First-principles data

At the SevenNet-l3i5+D3(BJ) (machine-learned potential) level, RbLiZn₃O₄ (Cm) shows a unit cell volume (18 atoms) of 231.6 Å³.

At the revPBE+D3 level, orthorhombic GeS2 (Fdd2) shows a unit cell volume (72 atoms) of 1765 Å³ and a volume per atom of 24.51 Å³.

According to DFT-PBEsol, Ti8MoWCo6 (I4/mmm) has a cell volume of 426.7 Å³ and a number of atoms in the cell of 32.

According to CHGNet 0.3.0+D3(BJ) (machine-learned potential), MoSeTe (P6₃mc) has a volume of the unit cell (Z = 2) of 130.8 Å³.

According to DFT-r2SCAN, HgMgSe₂ (P6₃mc) has a unit cell volume of 223.3 Å³ and a number of formula units Z of 2.

According to DFT-r2SCAN, MgHfTa₂N₄ (Pmma) has a volume of the unit cell of 169.3 Å³ and a number of formula units Z of 2.

According to PET-OMat-S (machine-learned potential), BaMg₂Sb₂ (P3̄m1) has a unit cell volume (5 atoms) of 165.7 Å³ and a volume per atom of 33.13 Å³.

According to DFT-r2SCAN, BaPdGe3 (I4mm) has a unit cell volume of 218.0 Å³ and a number of atoms in the cell of 10.